First-principles data

With DFT-HSE06, we obtain for ZnAlBS<sub>4</sub> (I-4, no. 82) a unit cell volume of 263.0 Å³, a number of atoms in the cell of 14 and a volume per atom of 18.79 Å³.
Calculations on Cs<sub>3</sub>As<sub>2</sub>I<sub>9</sub> (P-3m1, no. 164) with DFT-PBEsol yield a unit cell volume (14 atoms) of 568.5 Å³ and a volume per atom of 40.60 Å³.